First-principles data

Calculations on ordered ZnSiSb₀.₅As₁.₅(101) surface (C2) with r2SCAN+rVV10 yield an E_surf of 0.9 J m⁻².

With r²SCAN, we obtain for Mn₅As₃(031) surface (Imm2) an E_surf of 0.6 J m⁻².

Calculations on ZnIn₁₁N₁₂(10-10) surface (P31m) with r²SCAN yield an E_surf of 1.5 J m⁻².

With r²SCAN, we obtain for the (110) surface of HfTaSn (I4/mmm) (ending in half a plane of Ta over HfSn) an E_surf of 1.8 J m⁻².

Calculations on Y₂SiSe(11-20) surface (R-3m) (6.1 Å thick layer) with mBEEF (remark: doubtful: it includes the strain energy of another functional's geometry) yield an E_surf of 1.4 J m⁻².

Calculations on β′-NbRu(101) surface (terminated by NbRu over NbRu) with r²SCAN yield an E_surf of 2.0 J m⁻².

Calculations on CuReO₄(210) surface (Pnma) with r2SCAN+U+rVV10 yield an E_surf of 0.5 J m⁻².

Calculations on L10 CoNi(110) surface (8.6 Å thick layer) with PBEsol yield an E_surf of 2.8 J m⁻².

With r²SCAN, we obtain for the (001) surface of BaTi3N4 (P4/nmm) an E_surf of 0.4 J m⁻².

Calculations on Nb₅Pd₄P₄(110) surface (I4/m) with r²SCAN yield an E_surf of 1.6 J m⁻².

Calculations on Hf₂Ga₂N(0001) surface (P6₃/mmc) with r²SCAN yield an E_surf of 1.3 J m⁻².

Calculations on PbGe₂O₆(03-32) surface (P321) with r²SCAN yield an E_surf of 1.3 J m⁻².

Calculations on Hf₃Si₂(101) surface (P4/mbm) (4.8 Å thick layer) with rev-vdW-DF2 (remark: doubtful: it includes the strain energy of another functional's geometry) yield an E_surf of 2.6 J m⁻².

Calculations on the (312) surface of ZrPtZn5 (P4/mmm) with r²SCAN yield an E_surf of 1.5 J m⁻².

Calculations on Co₃Ga₂Ge₂(011) surface (Immm) (terminated by Ga over Co) with r²SCAN yield an E_surf of 1.3 J m⁻².

Calculations on the (110) surface of Rb4P21I (Cmcm) (ending in half a plane of P over I) with r2SCAN+rVV10 yield an E_surf of 0.2 J m⁻².